Calculated properties

Ba1 Cs1 F1 Te1 (P4/nmm) by SevenNet-0 (machine-learned potential) (remark: doubtful: it relaxed to a cell whose proportions differ from the given one's by over 8%) → volume of the conventional unit cell 280.6 Å³, number of formula units Z 2, volume per atom 35.08 Å³
Ca1 Se6 Sn2 Sr1 (P4/mmm) by SevenNet-l3i5 (machine-learned potential) → unit-cell volume 289.9 Å³, number of formula units Z 1, volume per atom 28.99 Å³
Ni1 P2 Zr2 (P6<sub>3</sub>/mmc) by r2SCAN → unit cell volume 160.5 Å³, number of atoms in the cell 10
Br9 K3 W2 (P6<sub>3</sub>/m) by HSEsol → unit cell volume 836.6 Å³, number of formula units Z 2
Ge2 Mg1 (R-3m) by r2SCAN → cell volume V (hexagonal axes) 185.8 Å³, number of formula units Z 3
elemental antimony (Sb) (Im-3m) by PBEsol (remark: doubtful) → cell volume V 51.70 Å³, number of atoms in the cell 2
Br4 O3 Rb10 (I4/mmm) by r²SCAN+rVV10 → conventional cell volume (34 atoms) 1130 Å³
barium dichloride (BaCl<sub>2</sub>) (P-3m1) by PBE+D3(BJ) → volume of the unit cell (3 atoms) 104.9 Å³
Nb1 Zn2 (Fd-3m) by r2SCAN → volume of the conventional unit cell (Z = 8) 354.0 Å³
CsTaF6 (Fm-3m) by SCAN → cell volume (32 atoms) 934.1 Å³
Ca1 S4 W1 (I4<sub>1</sub>/a) by PBEsol → cell volume V 560.3 Å³, number of atoms in the cell 24, volume per atom 23.35 Å³
tolbachite (CuCl2) (C2/m) by B3LYP (remark: it relaxed far from the starting structure) → unit cell volume (6 atoms) 273.9 Å³
Be2 S1 Te1 (I-42d) by SCAN0 → unit cell volume 286.3 Å³, number of atoms in the cell 16
Ga2 Ge1 Pd8 (Immm) by r2SCAN → volume of the conventional unit cell (Z = 2) 330.4 Å³
Hg2Be3Se3Te2 (Cm) by r2SCAN → unit cell volume (Z = 2) 474.3 Å³
L12 Pd<sub>3</sub>Pt by MACE-MPA-0 (machine-learned potential) → volume of the unit cell 61.69 Å³, number of atoms in the cell 4
Ga1 In1 O6 Sc2 (Cm) by revPBE → volume of the unit cell (20 atoms) 269.5 Å³
Cd1 Mg4 Se8 Zn3 (C2) by PBEsol → unit cell volume 798.3 Å³, number of formula units Z 2
Cu1 F6 Ge1 (P-1) by r2SCAN → cell volume (8 atoms) 93.48 Å³
Ca1 O6 Sr1 Ti2 (Fm-3m) by PBEsol → unit-cell volume 462.5 Å³, number of formula units Z 4, volume per atom 11.56 Å³
Au3 Rb3 Sb2 (R-3m) by PBE → conventional cell volume (hexagonal axes, 24 atoms) 844.9 Å³
beta-GaO(OH) (Pmn21) by HSE06 → volume of the unit cell (8 atoms) 63.36 Å³
As1 Cs3 Nb2 Se11 (Cc) by PBE0 → volume of the unit cell 2292 Å³, number of formula units Z 4
NaW2O6 (P4/mmm) by r2SCAN → unit cell volume (Z = 1) 112.7 Å³
Al2 Ge2 S5 (P-3m1) by rVV10 → volume of the conventional unit cell (Z = 1) 177.4 Å³
Bi2 Pb1 Se4 (R-3m) by HSE06+D3 → volume of the unit cell (hexagonal axes, 21 atoms) 577.1 Å³, volume per atom 27.48 Å³
Mg4 Se3 Te1 (P-43m) by r2SCAN → volume of the conventional unit cell 223.5 Å³, number of formula units Z 1, volume per atom 27.93 Å³
Cr1 Fe1 Li2 O4 (P2/c) by PBE → volume of the conventional unit cell 144.0 Å³, number of formula units Z 2, volume per atom 9.000 Å³
RbKS (Pnma) by r2SCAN → unit cell volume 390.5 Å³, number of atoms in the cell 12, volume per atom 32.54 Å³
Ag2 F7 Ge1 (C2/c) by r2SCAN → volume of the conventional unit cell (Z = 4) 645.6 Å³
CoPt4 (I4/mmm) by PBEsol → cell volume V (Z = 2) 142.1 Å³, volume per atom 14.21 Å³
Al1 Ga1 P2 (Cm) by LDA → volume of the unit cell 317.9 Å³, number of formula units Z 4